Calculated properties

r2SCAN+rVV10 with HSE06 band edges predicts that Lu₂WO₆ (001) deposited on YAlO₃ (001), fit 2 has an Ev(Lu₂WO₆) - Ev(YAlO₃) of -0.587 eV and an Ec(Lu₂WO₆) - Ec(YAlO₃) of -3.20 eV. r2SCAN+rVV10 with dielectric-dependent hybrid r2SCAN band edges gives Si (110) deposited on Si₃Ge (112) [diamond structure (110)] (remark: not checked against measurements) an Ev(Si) - Ev(Si₃Ge) of -0.26 eV and an Ec(Si) - Ec(Si₃Ge) of 0.05 eV. When the interface of Si with Si0.75Ge0.25 is measured, the conduction band offset is 0 eV (in size, film, strained, on unstrained Si (y = 0), error 60 meV, in situ x-ray photoemission). When the interface of Si0.75Ge0.25 with Si is measured, the valence band offset is 0.13 eV (Si0.75Ge0.25's edge is the higher). r2SCAN+rVV10 with HSE06 band edges gives SnO (001) deposited on cubic LaAlO₃ (100) an Ev(SnO) - Ev(LaAlO₃) of 3.21 eV and an Ec(SnO) - Ec(LaAlO₃) of -1.41 eV. r2SCAN+rVV10 with HSE06 band edges gives R-3m RbTmO2(10-14) on Cc Cu2GeS3(010) (remark: 4f levels left out) an Ev(RbTmO₂) - Ev(Cu₂GeS₃) of -1.35 eV and an Ec(RbTmO₂) - Ec(Cu₂GeS₃) of 2.53 eV. r2SCAN+rVV10 with HSE06 band edges predicts that TiO₂ (101) [I4₁/amd] deposited on BaGeO₃ (001) has an Ev(TiO₂) - Ev(BaGeO₃) of -0.0569 eV and an Ec(TiO₂) - Ec(BaGeO₃) of -1.97 eV. r2SCAN+rVV10 with HSE06 band edges gives Na₂Te (111) deposited on TeO₃ (10-11) an Ev(Na₂Te) - Ev(TeO₃) of 1.79 eV and an Ec(Na₂Te) - Ec(TeO₃) of 1.37 eV. r2SCAN+rVV10 with HSE06 band edges gives R-3 Ba2BiSbO6(11-20) on P41212 SiO2(100) an Ev(Ba₂BiSbO₆) - Ev(SiO₂) of 2.84 eV and an Ec(Ba₂BiSbO₆) - Ec(SiO₂) of -2.02 eV. r2SCAN+rVV10 with HSE06 band edges gives cubic CdS (110) deposited on CdSnAs₂ (110) (remark: not checked against measurements) an Ev(CdS) - Ev(CdSnAs₂) of -1.35 eV and an Ec(CdS) - Ec(CdSnAs₂) of 0.57 eV. r2SCAN+rVV10 with HSE06 band edges gives Si (100) deposited on HoN (100) (remark: 4f levels left out) an Ev(Si) - Ev(HoN) of 0.643 eV and an Ec(Si) - Ec(HoN) of 0.929 eV. r2SCAN+rVV10 with HSE06 band edges predicts that MgO (100) deposited on Cu₂CdSnTe₄ (001) has an Ev(MgO) - Ev(Cu₂CdSnTe₄) of -2.16 eV and an Ec(MgO) - Ec(Cu₂CdSnTe₄) of 4.02 eV. r2SCAN+rVV10 with HSE06 band edges predicts that tetragonal HfO₂ (101) deposited on Zn₂SnO₄ (101) [spinel (111)], fit 2 has an Ev(HfO₂) - Ev(Zn₂SnO₄) of -1.60 eV and an Ec(HfO₂) - Ec(Zn₂SnO₄) of 1.89 eV. r2SCAN+rVV10 gives InP (110) deposited on InGaAs₂ (100) [zincblende (110)], fit 3 (remark: this method missed its lab check) an Ev(InP) - Ev(InGaAs₂) of -0.46 eV and an Ec(InP) - Ec(InGaAs₂) of 0.36 eV. r2SCAN+rVV10 with HSE06 band edges predicts that Al₆Ge₅ (10-11) deposited on Bi₂SiO₅ (100) has an Ev(Al₆Ge₅) - Ev(Bi₂SiO₅) of 2.49 eV and an Ec(Al₆Ge₅) - Ec(Bi₂SiO₅) of -0.436 eV. r2SCAN+rVV10 with HSE06 band edges predicts that Pmc21 AlInN2(010) [wurtzite (10-10)] on P21/c BaO2H2(001), fit 2 has an Ev(AlInN₂) - Ev(BaO₂H₂) of 2.44 eV and an Ec(AlInN₂) - Ec(BaO₂H₂) of -1.53 eV. r2SCAN+rVV10 with HSE06 band edges gives MgF₂ (100) deposited on CaO (100) an Ev(MgF₂) - Ev(CaO) of -5.81 eV and an Ec(MgF₂) - Ec(CaO) of -1.49 eV. r2SCAN+rVV10 with dielectric-dependent hybrid r2SCAN band edges predicts that MgGeP₂ (001) deposited on MgGeAs₂ (001), fit 4 (remark: not checked against measurements) has an Ev(MgGeP₂) - Ev(MgGeAs₂) of -0.53 eV and an Ec(MgGeP₂) - Ec(MgGeAs₂) of 0.05 eV. r2SCAN+rVV10 with HSE06 band edges predicts that NaCl (110) deposited on Ba₂ZnAs₂ (010) has an Ev(NaCl) - Ev(Ba₂ZnAs₂) of -4.48 eV and an Ec(NaCl) - Ec(Ba₂ZnAs₂) of 1.09 eV. r2SCAN+rVV10 with HSE06 band edges predicts that Cmc21 Gd3GaO6(110) on R-3c TeO3(01-12) (remark: 4f levels left out) has an Ev(Gd₃GaO₆) - Ev(TeO₃) of 1.96 eV and an Ec(Gd₃GaO₆) - Ec(TeO₃) of 4.13 eV. r2SCAN+rVV10 with HSE06 band edges gives AuBr (001) deposited on GaAs (100), fit 2 an Ev(AuBr) - Ev(GaAs) of -1.58 eV and an Ec(AuBr) - Ec(GaAs) of -0.381 eV. r2SCAN+rVV10 with HSE06 band edges predicts that CaMoO₄ (112) deposited on PbSe (111) has an Ev(CaMoO₄) - Ev(PbSe) of -4.58 eV. r2SCAN+rVV10 with HSE06 band edges gives Pnnm CaCl2(010) on Pm-3m Ca3PN(100) an Ev(CaCl₂) - Ev(Ca₃PN) of -5.02 eV and an Ec(CaCl₂) - Ec(Ca₃PN) of 0.40 eV. r2SCAN+rVV10 with HSE06 band edges predicts that CsPbCl₃ (110) deposited on HoAuSn (110) (remark: 4f levels left out) has an Ev(CsPbCl₃) - Ev(HoAuSn) of -1.20 eV. r2SCAN+rVV10 with HSE06 band edges predicts that trigonal SiO₂ (10-11) deposited on Li₂PdO₂ (001), fit 2 has an Ev(SiO₂) - Ev(Li₂PdO₂) of -2.52 eV and an Ec(SiO₂) - Ec(Li₂PdO₂) of 2.10 eV. r2SCAN+rVV10 with HSE06 band edges predicts that LiBr (100) deposited on SrTiN₂ (001) has an Ev(LiBr) - Ev(SrTiN₂) of -0.810 eV and an Ec(LiBr) - Ec(SrTiN₂) of 3.41 eV. r2SCAN+rVV10 with HSE06 band edges gives SrTa₂O₆ (100) deposited on cubic LaAlO₃ (110) an Ev(SrTa₂O₆) - Ev(LaAlO₃) of -0.67 eV and an Ec(SrTa₂O₆) - Ec(LaAlO₃) of -0.74 eV. r2SCAN+rVV10 with HSE06 band edges gives Pmc21 ScAlN2(010) [wurtzite (10-10)] on P42/mbc SeO2(100) an Ev(ScAlN₂) - Ev(SeO₂) of 0.856 eV and an Ec(ScAlN₂) - Ec(SeO₂) of 0.0481 eV. r2SCAN+rVV10 with HSE06 band edges predicts that F-43m TiNiSn(110) on P4mm PbTiO3(100) has an Ev(TiNiSn) - Ev(PbTiO₃) of 2.05 eV and an Ec(TiNiSn) - Ec(PbTiO₃) of -0.21 eV. r2SCAN+rVV10 with HSE06 band edges gives Ca₃WO₆ (010) deposited on Gd₂O₃ (110) (remark: 4f levels left out) an Ev(Ca₃WO₆) - Ev(Gd₂O₃) of -0.465 eV and an Ec(Ca₃WO₆) - Ec(Gd₂O₃) of -1.24 eV. r2SCAN+rVV10 with HSE06 band edges gives Fm-3m CaF2(110) on Pnma Sb2S3(100) an Ev(CaF₂) - Ev(Sb₂S₃) of -3.60 eV and an Ec(CaF₂) - Ec(Sb₂S₃) of 4.11 eV. r2SCAN+rVV10 with HSE06 band edges predicts that WSe₂ (0001) deposited on RbCl (100) has an Ev(WSe₂) - Ev(RbCl) of 2.25 eV and an Ec(WSe₂) - Ec(RbCl) of -2.62 eV. hybrid DFT (HSE06) gives I-42d CuAlS2(101) on I-42d ZnGeP2(101), fit 2 (remark: this method missed its lab check) an Ev(CuAlS₂) - Ev(ZnGeP₂) of -0.63 eV. r2SCAN+rVV10 with HSE06 band edges predicts that CoAl₂O₄ (100) deposited on Cu₂ZnGeSe₄ (001) has an Ev(CoAl₂O₄) - Ev(Cu₂ZnGeSe₄) of -1.69 eV and an Ec(CoAl₂O₄) - Ec(Cu₂ZnGeSe₄) of 2.60 eV.